Al1 Co1 Mn1 Ta1 (F-43m), hole transport
functional: r²SCAN + SOC
remark: The undoped crystal's own electrons and holes change the coefficient by 10 μV/K or more up to 10¹⁹ per cm³ at 600 K and up to 10²⁰ at 900 K, and the second set's often at heavier doping and lower temperature too. Those values hang on the gap, and on giving electrons and holes the same relaxation time. HSE06 gives these bands a gap of 1.33 eV
Seebeck coefficient at 900 K and a carrier concentration of 1e+18 cm⁻³: 30 uV/K
Seebeck coefficient at 900 K and a carrier concentration of 1e+19 cm⁻³: 60 uV/K
Seebeck coefficient at 900 K and a carrier concentration of 1e+20 cm⁻³: 246 uV/K
Seebeck coefficient at 900 K and a carrier concentration of 1e+21 cm⁻³: 214 uV/K